Formula & Functional & α$_{a}$ (300 K) [ppm/K] & Thermal expansion coefficient along the b axis at 300 K [ppm/K] & Axial thermal expansivity α$_{c}$ at 300 K [ppm/K] & lab value \\
\hline
alpha-ZnP$_{2}$O$_{6}$ & DFT (r2SCAN) & 9.9 & 17.3 & -0.8 & ZnP2O6 (amorphous): linear thermal expansion coefficient 7.3 10⁻⁶/K (glass, below glass transition, heated at 5 K/min), linear thermal expansion coefficient 6.8 10⁻⁶/K (298 K) \\